Calculated properties

HSEsol gives Ag$_{2}$AsNaSe$_{4}$ (I$\bar{4}$, tetragonal) a volume of the unit cell (Z = 2) of 425.9 Å³ and a volume per atom of 26.62 Å³. r²SCAN predicts that α-magnesium hydride (P4$_{2}$/mnm, tetragonal) has a volume of the unit cell (Z = 2) of 59.77 Å³. r²SCAN+rVV10 predicts that In2ClF (Pmc21) has a volume of the unit cell (8 atoms) of 194.9 Å³. GGA-PBEsol predicts that N$_{2}$SeTh$_{2}$ (P$\bar{3}$m1, trigonal) has a volume of the unit cell (5 atoms) of 98.52 Å³. r²SCAN gives Ga3Al3N4Sb2 (P3m1) a volume of the unit cell of 193.3 Å³ and a number of formula units Z of 1. GGA-PBEsol predicts that Co$_{5}$In$_{2}$Ni (I4/mmm, tetragonal) has a volume of the unit cell of 200.8 Å³, a number of formula units Z of 2 and a volume per atom of 12.55 Å³. PET-OMat-S (machine-learned potential) gives AlCo$_{2}$IrTi$_{2}$ (Amm2, orthorhombic) a volume of the unit cell (12 atoms) of 162.7 Å³ and a volume per atom of 13.56 Å³. MACE-MPA-0 (machine-learned potential) predicts that Ba$_{3}$Fe$_{2}$O$_{5}$Te (P4/mmm, tetragonal) has a volume of the unit cell of 207.6 Å³, a number of formula units Z of 1 and a volume per atom of 18.87 Å³. mBEEF gives Be$_{2}$CdPbSe$_{4}$ (I$\bar{4}$, tetragonal) a volume of the unit cell (Z = 2) of 384.1 Å³. GGA-PBEsol predicts that Ge$_{4}$S$_{4}$SeSn$_{2}$Te (Cm, monoclinic) has a volume of the unit cell of 536.7 Å³ and a number of atoms in the cell of 24. r²SCAN+rVV10 gives thallium(I) nitrate (TlNO$_{3}$) (Pnma, orthorhombic) a volume of the unit cell of 305.8 Å³ and a number of atoms in the cell of 20. PET-OMat-S (machine-learned potential) predicts that AuGe$_{2}$NiZn$_{2}$ (R3m, rhombohedral) has a volume of the unit cell (hexagonal axes, 18 atoms) of 309.9 Å³.